First-principles data

Task: estimate the DFT (r2SCAN) result for Au1 Y3 Zn2 (space group P4/mmm).
Answer: conventional cell volume 136.4 Å³, number of atoms in the cell 6 and volume per atom 22.74 Å³

Q: What does DFT (PBEsol) give for Ba2 Nb1 O6 Sn1 (space group Fm-3m)?
A: The unit-cell volume is 589.6 Å³ and the number of atoms in the cell is 40.

Task: estimate the DFT (r2SCAN) result for TlAsF6 (space group R-3) (remark: doubtful: two programs disagree under PBEsol).
Answer: unit cell volume (hexagonal axes, Z = 3) 363.8 Å³

Q: What does DFT (LDA) give for Ba1 O9 Sn3 Sr2 (space group P-3m1)?
A: The cell volume (15 atoms) is 199.1 Å³ and the volume per atom is 13.27 Å³.

Q: What does DFT (r2SCAN) give for K3 Lu1 O8 V2 (space group P-3m1)?
A: The cell volume V (14 atoms) is 223.2 Å³.

Task: estimate the DFT (r2SCAN) result for Cd1 Gd1 Ni4 (space group F-43m).
Answer: unit cell volume (Z = 4) 342.2 Å³

Task: estimate the PET-OMAD-S (machine-learned potential) result for Cl3 Cs1 Sr1 (space group P4/mbm).
Answer: conventional cell volume 342.2 Å³ and number of formula units Z 2

Task: estimate the r2SCAN+U result for O2 Sr1 Ti1 (space group R-3).
Answer: unit-cell volume (hexagonal axes, 72 atoms) 1020 Å³